Calculated properties

monoclinic Li₃Ni₂PdO₆ (space group C2/m, monoclinic)
functional: r²SCAN+U
minimum Ni–O interatomic distance: 1.99 angstrom
minimum Pd–O interatomic distance: 2.00 angstrom
minimum Li–O interatomic distance: 2.10 angstrom

Cs4InBr5 (space group I4)
functional: r²SCAN+rVV10
minimum In–Br interatomic distance: 2.86 angstrom
minimum Cs–Br interatomic distance: 3.57 angstrom

tetragonal NaGaTe₂ (space group I4/mcm, tetragonal)
functional: r²SCAN+SOC
valence-band spin splitting: 0.00 meV
α (VB spin splitting): 0.00 eV Å
spin-orbit-induced spin splitting in the conduction band: 0.00 meV
linear spin-splitting coefficient of the conduction band: 0.00 eV Å

hexagonal YNi₂Al₃ (space group P6/mmm, hexagonal), dilute Fe dopant
functional: r²SCAN
remark: it replaces Al; with a chemical potential of -0.92 eV for the replaced atom
dissolution energy from the elemental solute: 0.28 eV

BaSrBiSbO6 (space group R3), holes
functional: r²SCAN+SOC
highest power factor normalised by the relaxation time at 300 K: 26 ×10¹⁰ W/(m K² s)
highest power factor normalised by the relaxation time at 600 K: 46 ×10¹⁰ W/(m K² s)
highest power factor normalised by the relaxation time at 900 K: 57 ×10¹⁰ W/(m K² s)

cubic BaCeAs₂ (space group Fd3̄m, cubic)
functional: HSE06
calculated electronic band gap: 0.95 eV

CuMgPt2O6 (space group Cmmm)
functional: r²SCAN+SOC
copper orbital moment m_orb for S ∥ a: 0.014 μ_B
Cu orbital moment for magnetization along the b axis: 0.012 μ_B

monoclinic KLiYF₅ (space group P2₁/c, monoclinic), H in an interstitial position
functional: r²SCAN with HSE06 band edges
transition level ε(+/-) measured from the VBM: 6.17 eV
transition level ε(+/-) measured down from the CBM: 3.39 eV

Li5CrBr2Cl6 (space group Cmmm)
functional: r²SCAN+U shifted to the HSE06 gap
n_a(589 nm): 1.82
refractive index along the b axis at 589 nm: 1.89
refractive index n_c at 589 nm: 1.83

monoclinic Au₂Al₂SeS₃ (space group C2, monoclinic), on the lattice of Ag2Al2SeS3
functional: AK13
effective mass of electrons: 0.80 m_0

Cu3AlS4 (space group I-42m)
functional: MACE-MPA-0 (machine-learned potential)
minimum optical phonon frequency ω_min at the Γ point (imaginary modes negative): 88.37 1/cm

tetragonal HoCrO₄ (space group I4₁22, tetragonal)
functional: r²SCAN+U
phonon free energy at 50 K: 69 meV/atom
phonon free energy at 100 K: 68 meV/atom
phonon free energy at 200 K: 58 meV/atom
phonon free energy at 298 K: 40 meV/atom
phonon free energy at 600 K: -49 meV/atom
phonon free energy at 1000 K: -222 meV/atom

interface of Al₀.₀₆₂₅Ga₀.₉₃₇₅Sb with In₀.₈₇₅Al₀.₁₂₅As, pseudomorphic on In₀.₈₇₅Al₀.₁₂₅As(001)
functional: HSE06+SOC
E_c(In₀.₈₇₅Al₀.₁₂₅As) - E_c(Al₀.₀₆₂₅Ga₀.₉₃₇₅Sb): -0.834 eV
E_v(Al₀.₀₆₂₅Ga₀.₉₃₇₅Sb) - E_v(In₀.₈₇₅Al₀.₁₂₅As): 0.704 eV
calculated energy gap of Al₀.₀₆₂₅Ga₀.₉₃₇₅Sb: 0.697 eV
calculated energy gap of In₀.₈₇₅Al₀.₁₂₅As: 0.567 eV

GaAs (110) covered by Er₃Si₅
functional: r²SCAN with HSE06 band edges
remark: this method failed a lab check: a barrier's change between two contacts on one III–V crystal; this method failed a lab check: a barrier's change between two nitrides or other such compounds on Si or Ge; 4f levels left out
n-SBH: 0.227 eV
p-SBH: 0.998 eV

orthorhombic LuCuS₂ (space group Pnma, orthorhombic), at 300 K
functional: r²SCAN
κ_L along a in a single 100 nm grain: 1.1 W/m·K
b-axis κ_ph within one 100 nm crystallite: 1.8 W/m·K
c-axis κ_ph within one 100 nm crystallite: 1.2 W/m·K

rhombohedral FeCrO₃(011̄2) slab (space group R3̄, rhombohedral), outermost layer 2 O, subsurface Fe
functional: r²SCAN+U
occupied surface-state energy relative to the VBM: 0.24 eV
mean in-plane tensile surface stress: 0.5 N/m